r2SCAN gives Ge2Si11C in Imm2 a cell volume (Z = 2) of 527.0 Å³.
LAK gives ordered LiMg0.5Cd0.5P in P-4m2 a conventional cell volume (6 atoms) of 112.7 Å³.
r2SCAN gives FeCr2Se4 in Fd-3m a unit-cell volume (Z = 8) of 1159 Å³.
PET-MAD-S 1.6 (machine-learned potential) predicts that Zn2Ba3Ge2 in Immm has a cell volume V (14 atoms) of 432.3 Å³.
r2SCAN predicts that MgSrBaSi2O7 in P21 has a volume of the conventional unit cell (24 atoms) of 348.0 Å³ and a volume per atom of 14.50 Å³.
r2SCAN predicts that Cu6AlGe in Pmm2 has a volume of the conventional unit cell of 97.65 Å³ and a number of formula units Z of 1.
r2SCAN predicts that Ti2HfN in Cmmm has a unit cell volume (8 atoms) of 118.6 Å³ and a volume per atom of 14.82 Å³.
PBEsol predicts that W3TaSi3Ge in Pmm2 has a volume of the conventional unit cell (8 atoms) of 119.8 Å³ and a volume per atom of 14.97 Å³.